{"compound": "C7H4Br2Se", "space_group": "No. 11", "method": "r2SCAN+D3(BJ)", "shear modulus (VRH average) [GPa]": 3.42, "VRH-averaged elastic modulus E [GPa]": 9.37, "Poisson's ratio from the Hill-averaged bulk and shear moduli": 0.371}
{"compound": "AuGaS2(11-20) surface", "space_group": "No. 166", "system": "3.6 Å thin film", "method": "HSE", "surface ionisation energy [eV]": 6.9}
{"compound": "Sb2Te2Se", "space_group": "No. 160", "method": "r2SCAN+rVV10", "rms vibrational amplitude of antimony in the c direction at 298 K [Å]": 0.158, "r.m.s. amplitude of thermal vibration of Sb transverse to the c-axis at T = 298 K [Å]": 0.129, "rms vibrational amplitude of tellurium in the c direction at 298 K [Å]": 0.117, "r.m.s. amplitude of thermal vibration of Te transverse to the c-axis at T = 298 K [Å]": 0.108, "rms vibrational amplitude of selenium in the c direction at 298 K [Å]": 0.117, "r.m.s. amplitude of thermal vibration of Se transverse to the c-axis at T = 298 K [Å]": 0.130}
{"compound": "CaPdTe", "space_group": "P63/mmc", "system": "holes", "method": "HSE06 + SOC", "peak thermoelectric power factor per relaxation time at 300 K [×10¹⁰ W/(m K² s)]": 3.0, "peak thermoelectric power factor per relaxation time at 600 K [×10¹⁰ W/(m K² s)]": 11, "peak thermoelectric power factor per relaxation time at 900 K [×10¹⁰ W/(m K² s)]": 22}
{"compound": "Pd4InSe8", "space_group": "No. 216", "method": "r²SCAN", "Pd-4d N(E_F) per eV per Pd atom": 0.69, "In-5s N(E_F) per eV per In atom": 0.070, "In-5p N(E_F) per eV per In atom": 0.31, "Se-4p N(E_F) per eV per Se atom": 0.64}
{"compound": "Sr5P3F", "space_group": "No. 193", "system": "p-type transport", "method": "r2SCAN + SOC", "Seebeck coefficient S at T = 600 K and doping concentration 1e+18 cm⁻³ [μV/K]": 423, "Seebeck coefficient S at T = 600 K and doping concentration 1e+19 cm⁻³ [μV/K]": 232, "Seebeck coefficient S at T = 600 K and doping concentration 1e+20 cm⁻³ [μV/K]": 86}
{"compound": "Li3Ag", "space_group": "No. 225", "method": "r2SCAN+rVV10", "mass per unit volume [g/cm3]": 3.24, "atomization energy per atom [eV per atom]": 2.09, "electronic DOS g(E_F) [per eV per atom]": 0.344}
{"compound": "HfAuAl", "space_group": "P-62m", "method": "AM05", "remark": "doubtful: it includes the strain energy of another functional's geometry", "formation enthalpy [eV per atom]": -0.6}
{"compound": "WMn2B4", "space_group": "Immm", "method": "r2SCAN + SOC", "magnetocrystalline anisotropy constant [MJ/m³]": 1.85, "magnetic anisotropy energy (MAE) [meV per magnetic atom]": 0.34, "μ₀H_K [T]": 5.7, "κ (magnetic hardness)": 1.86, "theoretical limit of the magnetic energy product (BH)_max [kJ/m³]": 134, "spin-only magnetisation [T]": 0.82}
{"compound": "Ti5Ga3S", "space_group": "No. 193", "method": "r²SCAN", "Ga-site V_zz [×10²¹ V/m²]": 5.81, "quadrupole asymmetry parameter for gallium": 0.63, "absolute value of eQV_zz/h at the gallium nucleus [MHz]": 24.0, "highest Ga NQR frequency [MHz]": 12.8, "S-site V_zz [×10²¹ V/m²]": -2.30, "quadrupole asymmetry parameter for sulfur": 0.08}
{"compound": "ZnGa2GeN4", "space_group": "No. 121", "system": "vacancy on the nitrogen sublattice (VN), chemical potentials set by the host's decomposition products", "method": "r2SCAN with HSE06 band edges", "formation energy with the Fermi level at midgap [eV]": 1.85}
{"compound": "ZrTa2Nb", "space_group": "No. 123", "method": "r²SCAN", "density of states at the Fermi energy including spin-orbit interaction [per eV per atom]": 1.37, "spin-orbit-corrected cohesive energy E_coh [eV per atom]": 6.65}
{"compound": "ZrMoS4", "space_group": "No. 6", "method": "HSE06+D3(BJ)", "mean density of states in a window of roughly ±0.2 eV centred on E_F [states/eV per atom]": 0.184}
{"compound": "(NH4)2NaAlF6", "space_group": "Fm-3m", "method": "r²SCAN", "elastic constant C11 [GPa]": 65.4, "elastic constant C12 [GPa]": 36.3, "elastic constant C44 [GPa]": 21.5}
{"compound": "post-perovskite CaPtO3", "method": "vdW-DF2", "bulk elastic modulus [GPa]": 135}
{"compound": "Cr2RuRh", "space_group": "Cm", "method": "r²SCAN", "average QTAIM atomic volume of Cr [Å3]": 10.7, "average QTAIM atomic volume of Ru [Å3]": 16.3, "average QTAIM atomic volume of Rh [Å3]": 16.3}